The (01-1) surface of LiBaAl3N4 (space group P-1) was studied in r2SCAN (remark: about 1.3 eV more on a face of like energy), where its surface semilocal electron affinity equals -0.38 eV and its surface semilocal ionisation energy equals 2.61 eV.

The (001) surface of Sr2SnO4 (space group P42/ncm) was studied in r²SCAN+rVV10, where its surface semilocal electron affinity equals 0.99 eV and its surface semilocal ionisation energy equals 4.66 eV.